| Compound | Symmetry | Functional | Result |
|---|---|---|---|
| C7H13FeNO9 | P-1 | HSE06 | largest sphere-integrated Fe moment magnitude 3.52 Bohr magnetons |
| Zn₂Ag₄F₉ | C2/c, #15 | HSE06 | largest sphere-integrated Ag moment magnitude 0.18 Bohr magnetons |